Compound, Symmetry, Functional, Result
tetragonal CuGaSiSe4, I-4, r²SCAN, volume of the conventional unit cell (Z = 2) 325.7 Å³
ThSc3Sb4, Cmmm, r2SCAN+rVV10, conventional cell volume (16 atoms) 433.4 Å³
rhombohedral FeInO3, R32, PBEsol, cell volume (hexagonal axes) 338.2 Å³; number of formula units Z 6
orthorhombic MoAl, Cmmm, PET-OMAD-S (machine-learned potential), unit-cell volume (4 atoms) 59.56 Å³; volume per atom 14.89 Å³
cubic Pb2CaMoO6, Fm-3m, r²SCAN, unit cell volume (40 atoms) 570.2 Å³
tetragonal La4SnAs2, I-42d, r2SCAN+rVV10, unit cell volume 832.2 Å³; number of atoms in the cell 28
Ge2SSe, R-3m, PBE, "volume of the conventional unit cell (hexagonal axes, 12 atoms) 257.7 Å³"
trigonal Al2TeO6, P-31m, r2SCAN+rVV10, volume of the unit cell 82.89 Å³; number of atoms in the cell 9
hexagonal NbMoC2, P6_3/mmc, r²SCAN, cell volume (Z = 2) 85.84 Å³
trigonal LiGeS, P-3m1, HSE06, unit cell volume (Z = 2) 121.0 Å³
anatase hafnium oxide, I4_1/amd, CHGNet 0.3.0 (machine-learned potential), unit-cell volume (Z = 4) 170.5 Å³; volume per atom 14.21 Å³
AgSb, P3m1, PBE, unit cell volume (Z = 2) 94.04 Å³; volume per atom 23.51 Å³
rhombohedral TiMoCN, R3m, PBE, "unit cell volume (hexagonal axes, 12 atoms) 120.9 Å³"
tetragonal MnFe2Co, P4mm, PBEsol, volume of the conventional unit cell (4 atoms) 43.47 Å³; volume per atom 10.87 Å³
C6H13CdNO9, P21, r2SCAN+rVV10, unit cell volume 520.2 Å³; number of formula units Z 2
cubic potassium tetracyanomercurate, Fd-3m, r2SCAN+D4, volume of the conventional unit cell 2085 Å³; number of atoms in the cell 88; volume per atom 23.69 Å³
cubic YSn3, -, PBE, cell volume V (4 atoms) 105.4 Å³
trigonal Na2BaTeCl2, P-3m1, vdW-DF-cx, unit cell volume (6 atoms) 171.1 Å³
tetragonal Rb2Hf2O5, P4/mmm, SevenNet-0 (machine-learned potential), conventional cell volume (9 atoms) 152.1 Å³
orthorhombic BeHgGe2N4, C222, PBEsol, cell volume V 252.4 Å³; number of formula units Z 2
Li2TlCl3, P-4m2, MACE-MPA-0 (machine-learned potential), unit-cell volume 145.3 Å³; number of atoms in the cell 6; volume per atom 24.22 Å³
rhombohedral NiGaSn2O6, R3, PBEsol, "unit cell volume (hexagonal axes, 30 atoms) 340.5 Å³"
RbTaO3, Amm2, SevenNet-l3i5 (machine-learned potential), volume of the conventional unit cell (10 atoms) 137.3 Å³
cubic Y3AsSe3, Pm-3m, r2SCAN+rVV10, volume of the unit cell 187.9 Å³; number of formula units Z 1
trigonal Hf3CP2, P-3m1, r²SCAN, unit cell volume (6 atoms) 95.94 Å³
RhPd, I41/amd, r²SCAN, conventional cell volume (Z = 4) 114.7 Å³; volume per atom 14.33 Å³
monoclinic In4NP2Sb, Pm, PET-MAD-S 1.6 (machine-learned potential), volume of the conventional unit cell (8 atoms) 198.6 Å³
orthorhombic CsSnBr3, Pnma, HSEsol, unit cell volume (20 atoms) 755.0 Å³; volume per atom 37.75 Å³
Na4Cl3F, Pm-3m, PET-OMat-S (machine-learned potential), unit cell volume 168.4 Å³; number of atoms in the cell 8; volume per atom 21.05 Å³
cubic cadmium oxide, Fm-3m, r²SCAN, cell volume (Z = 4) 105.5 Å³
tetragonal Ba3SnN, P4/mmm, r²SCAN, conventional cell volume 170.0 Å³; number of formula units Z 1; volume per atom 34.00 Å³
orthorhombic Au2Hg, Cmcm, r2SCAN+D4, volume of the unit cell (Z = 8) 477.1 Å³; volume per atom 19.88 Å³